crystal, symmetry, method, remark, magnetic moment [μB/formula unit]
Hf2ScRbSe6, No. 162, r2SCAN+rVV10, -, 0.00
Hf3Ge2B4, No. 164, r²SCAN, -, 0.00
LiCe2O2S2, C2/m, r²SCAN, -, 1.00
Cd2SeS, I-42d, HSE06+D3, -, 0.00
RuCoCu2Al2, Fmm2, GGA-PBEsol, another spin order may be lower, 1.48
tin tungstate, No. 14, r²SCAN, -, 0.00
CuAsTeSe, No. 156, r2SCAN+rVV10, -, 0.00
Y3MnRh8, R3m, r²SCAN, -, 0.00
CuGeAsTe, No. 24, r2SCAN+rVV10, -, 0.00
L21 AlTiZr2, -, TM, -, 2.20
SnAlCuSe4, No. 82, r²SCAN, -, 0.00
ZnMgTe2, No. 122, HSEsol, -, 0.00
Sc3Zr6C8, P1, DFT-LDA, -, 0.00
La4Co3NiO10, P-1, GGA-PBEsol, another spin order may be lower, 5.36
Pd5Pt2Fe3, No. 123, HSE, another spin order may be lower, 11.76
Heusler SnCo2Ti, -, GGA-PBEsol, -, 1.99